DFT results

formula; symmetry; functional; remark; result
orthorhombic Ba2IrO5; Pnma; r2SCAN and HSE06; -; "electronic dielectric constant 5.23; ionic dielectric constant 14.2; refr. index 2.29; double refraction 0.110; reflectivity below the band gap 0.153; electronic dipole polarizability 16.8 Å³ per formula unit"
orthorhombic SrMg2MoN4; Pmn2_1; r2SCAN; -; "electronic dielectric constant 5.00; ionic dielectric constant 5.67; refr. index 2.23; double refraction 0.043; reflectivity below the band gap 0.146; electronic dipole polarizability 15.9 Å³ per formula unit"
triclinic ZnFeSn2O6; P1; HSE06; -; "electronic dielectric constant 4.05; refr. index 2.01; double refraction 0.061; reflectivity below the band gap 0.113; electronic dipole polarizability 14.0 Å³ per formula unit"
VSiO(PO4)2; P4/ncc; HSE06; -; "electronic dielectric constant 2.76; refr. index 1.66; double refraction 0.023; reflectivity below the band gap 0.062; electronic dipole polarizability 13.7 Å³ per formula unit"
monoclinic Ba2VO3(PO4); Cm; HSE06; -; "electronic dielectric constant 2.88; refr. index 1.70; double refraction 0.023; reflectivity below the band gap 0.067; electronic dipole polarizability 17.7 Å³ per formula unit"
monoclinic Ca2AlVO6; C2/m; r2SCAN; -; "electronic dielectric constant 5.66; ionic dielectric constant 37.6; refr. index 2.38; double refraction 0.011; reflectivity below the band gap 0.167; electronic dipole polarizability 14.9 Å³ per formula unit"
monoclinic Na5ReO6; C2/m; HSE06; -; "electronic dielectric constant 3.22; refr. index 1.79; double refraction 0.023; reflectivity below the band gap 0.081; electronic dipole polarizability 14.4 Å³ per formula unit"
rhombohedral Ba2LuBiO6; R-3; r2SCAN; -; "electronic dielectric constant 4.60; ionic dielectric constant 19.2; refr. index 2.14; double refraction 0.012; reflectivity below the band gap 0.132; electronic dipole polarizability 20.2 Å³ per formula unit"
triclinic Ba2YGaS5; P-1; HSE06; -; "electronic dielectric constant 4.82; refr. index 2.19; double refraction 0.052; reflectivity below the band gap 0.140; electronic dipole polarizability 31.4 Å³ per formula unit"
monoclinic ZrTiS6; Pm; HSE06; -; "electronic dielectric constant 7.57; refr. index 2.75; double refraction 0.691; reflectivity below the band gap 0.218; electronic dipole polarizability 25.9 Å³ per formula unit"
tetragonal Ca2OTe; P4/nmm; HSE06; -; "electronic dielectric constant 4.98; refr. index 2.23; double refraction 0.107; reflectivity below the band gap 0.145; electronic dipole polarizability 12.5 Å³ per formula unit"
hexagonal LuYO3; P6_3/mmc; HSE06; -; "electronic dielectric constant 3.58; refr. index 1.89; double refraction 0.038; reflectivity below the band gap 0.095; electronic dipole polarizability 8.08 Å³ per formula unit"
monoclinic Al2Se5; C2/m; r2SCAN and r2SCAN+rVV10; has imaginary modes; "electronic dielectric constant 7.86; refr. index 2.80; double refraction 1.221; reflectivity below the band gap 0.225; electronic dipole polarizability 29.0 Å³ per formula unit; ω_LO,max 441 1/cm"
orthorhombic Mg3MoN3; Cmcm; r2SCAN+U and PBEsol+U; has imaginary modes; "electronic dielectric constant 10.5; refr. index 3.25; double refraction 1.387; reflectivity below the band gap 0.280; electronic dipole polarizability 15.8 Å³ per formula unit; ω_LO,max 823 1/cm"
triclinic Bi3O5; P-1; r2SCAN; has imaginary modes; "electronic dielectric constant 5.96; refr. index 2.44; double refraction 0.264; reflectivity below the band gap 0.175; electronic dipole polarizability 19.9 Å³ per formula unit; ω_LO,max 594 1/cm"
rhombohedral Al2S3; R-3c; HSE06; -; "electronic dielectric constant 6.35; refr. index 2.52; double refraction 0.035; reflectivity below the band gap 0.187; electronic dipole polarizability 13.2 Å³ per formula unit"